Simulation summary

* Co1 Ir2 Pt1 Si4 [Pm, No. 6]: GGA-PBEsol unit cell volume 109.5 Å³, number of atoms in the cell 8, volume per atom 13.69 Å³
* Ge4 Hf1 Si2 Ta2 [P2, No. 3]: rev-vdW-DF2 unit cell volume 147.4 Å³, number of atoms in the cell 9
* Ag2 La5 Sn1 [I4/mcm, No. 140]: r²SCAN unit cell volume 1002 Å³, number of formula units Z 4
* B1 Hf2 O1 [R-3m, No. 166]: MACE-MPA-0 (machine-learned potential) unit cell volume (hexagonal axes, 12 atoms) 158.1 Å³
* Ga3 In1 La4 Zn4 [Pm, No. 6]: PET-OMat-S (machine-learned potential) unit cell volume 283.6 Å³, number of formula units Z 1
* Al1 Cu1 S1 Se1 [I2<sub>1</sub>2<sub>1</sub>2<sub>1</sub>, No. 24]: HSE06+D3 unit cell volume (16 atoms) 310.4 Å³
* HPbOBr [Pnma]: PET-OMAD-S (machine-learned potential) unit cell volume 296.9 Å³, number of atoms in the cell 16, volume per atom 18.56 Å³
* Mg6 O8 Ti1 [Fm-3m, No. 225]: r2SCAN+rVV10 unit cell volume (Z = 4) 594.0 Å³
* B2 Co5 Mn1 Ti2 [P4/mbm, No. 127]: r²SCAN unit cell volume (Z = 2) 209.8 Å³
* Li2 S7 Sr1 Ta2 [I4/mmm, No. 139]: r²SCAN unit cell volume (24 atoms) 487.7 Å³
* Na2 Nb1 O4 Zn1 [P-6m2, No. 187]: GGA-PBE unit cell volume (8 atoms) 114.7 Å³
* Cd1 Pb1 Se1 Te1 [P4/nmm, No. 129]: MACE-MPA-0 (machine-learned potential) unit cell volume 244.7 Å³, number of formula units Z 2
* Cl6 Rb2 S1 [Fm-3m, No. 225]: r²SCAN unit cell volume 985.5 Å³, number of atoms in the cell 36
* Mg2Nb2Ti [I4/mmm]: HSE unit cell volume 188.8 Å³, number of formula units Z 2, volume per atom 18.88 Å³
* Ga4 In1 Sb5 [R3m, No. 160]: r²SCAN unit cell volume (hexagonal axes) 903.4 Å³, number of formula units Z 3
* Fe3 Sb2 [C2/m, No. 12]: r2SCAN+rVV10 unit cell volume 1546 Å³, number of atoms in the cell 80
* Ca3MnFe12Ti16O48 [Cm]: r2SCAN+U unit cell volume (160 atoms) 1674 Å³
* Al3 Pt3 Ti2 [R-3m, No. 166]: GGA-PBEsol unit cell volume (hexagonal axes, 48 atoms) 721.9 Å³
* indium(III) oxide [P-42<sub>1</sub>c, No. 114]: r²SCAN unit cell volume 306.6 Å³, number of formula units Z 4
* Li3PaBr8 [R-3m]: r2SCAN+rVV10 unit cell volume (hexagonal axes, Z = 3) 1010 Å³
* Ag2 K1 S3 Sb1 [P-1, No. 2]: PBE0 unit cell volume 718.5 Å³, number of formula units Z 4
* Ba1 S1 Se3 Sr5 Te2 [Cm, No. 8]: HSE unit cell volume (Z = 2) 800.4 Å³
* F6 Hg1 K1 Li1 [P312, No. 149]: GGA-PBEsol unit cell volume 145.7 Å³, number of formula units Z 1
* C1 Cl1 N1 [I4mm, No. 107]: r2SCAN+D3(BJ) unit cell volume 140.3 Å³, number of atoms in the cell 6
* La1 Pd2 Ti1 [P4/mmm, No. 123]: BEEF-vdW unit cell volume 80.84 Å³, number of formula units Z 1
* Hf1 N4 Si2 [P2<sub>1</sub>/m, No. 11]: MACE-MPA-0 (machine-learned potential) unit cell volume 172.3 Å³, number of atoms in the cell 14, volume per atom 12.30 Å³
* Ca3SiO [Pm-3m]: GGA-PBEsol unit cell volume 101.0 Å³, number of formula units Z 1
* SiS2-type beryllium chloride: DFT-LDA unit cell volume 237.4 Å³, number of formula units Z 4, volume per atom 19.78 Å³
* lithium sulphide [P6<sub>3</sub>/mmc, No. 194]: PET-OMat-S (machine-learned potential) unit cell volume (6 atoms) 94.22 Å³
* Mo1 N2 V1 [P-3m1, No. 164]: PET-OMat-S (machine-learned potential) unit cell volume 37.57 Å³, number of formula units Z 1, volume per atom 9.392 Å³
* S5 Sc4 Se1 [C2/m, No. 12]: r²SCAN unit cell volume 443.8 Å³, number of atoms in the cell 20
* Mo4 Nb2 V5 [P-1, No. 2]: r²SCAN unit cell volume (11 atoms) 164.4 Å³